Compound, Symmetry, Case, Functional, Result
Sc3PS2, "P-3m1, trigonal", -, r²SCAN, absorption of a small sphere in water (400 to 700 nm) 17 μm²/μm³; absorption of a small sphere in water (700 to 1350 nm) 26 μm²/μm³
BaPdPtGe2, I-4m2, -, r²SCAN, volume 22.4 Å³ per atom
calcium ruthenium oxide Ca6RuO8, "Fm-3m, cubic", -, r²SCAN, gap slope with pressure -7.9 meV/GPa; calculated gap slope with log volume 0.89 eV; calculated least direct gap slope with log volume 0.78 eV; log moment slope with log volume 0.06; hydrostatic bulk modulus 113 GPa
SrMgRh intermetallic, "I4/mmm, tetragonal", -, r²SCAN, resistivity times mean free path along worst axis 36.1 ×10⁻¹⁶ Ω m²
Ag2Ga2STe3, "C2, monoclinic", pressure: 3 GPa, HSE, volume 26.8 Å³ per atom
LiTl2HgBr5, Cmc21, -, r2SCAN+rVV10, volume 29.7 Å³ per atom
Pt2Cu5Ni intermetallic, "I4/mmm, tetragonal", "+2% equibiaxial strain in (100), other strain components zero", HSEsol, "energy relative to the unstrained cell 12.44 meV/atom; mean in-plane stress, positive in tension 7.737 GPa"
hafnium titanium oxide HfTiO4, "P2/c, monoclinic", "Hf vacancy, defect formation energy minimized over growth conditions", r2SCAN with HSE06 band edges, formation energy with Fermi level at valence band top (charge +3) 3.42 eV; formation energy with Fermi level at valence band top (charge +2) 4.54 eV; formation energy with Fermi level at valence band top (charge +1) 5.52 eV; formation energy with Fermi level at valence band top (charge 0) 6.90 eV; formation energy with Fermi level at valence band top (charge -1) 8.34 eV
Ba4MnGa2S6F4, Cmce, -, r²SCAN, mean spins with what they induce (Mn) 5 μB
lutetium hafnium oxide Lu4Hf3O12, "P-1, triclinic", (01-1) surface, r²SCAN, surface energy 1.16 J/m²
rubidium copper chloride Rb2CuCl5, "I4mm, tetragonal", -, r2SCAN+rVV10, electron mass (in the ab plane) 5.2 m_e
YCu2 intermetallic, "Imma, orthorhombic", "(101) surface, outermost layer 2 Cu, subsurface Y", r²SCAN, tensile surface stress averaged over directions -0.1 N/m